First-principles data

Task: estimate the r²SCAN+rVV10 result for amorphous Al59Si33Sr8 oxide (remark: a learned potential made the glass).
Answer: density 3.000 g/cm³, Young modulus 102.252 GPa, mean cationic coordination number ⟨CN⟩ 4.531, mean bond length ⟨d⟩ 1.860 Å and energy of formation from the elements -3.145 eV atom⁻¹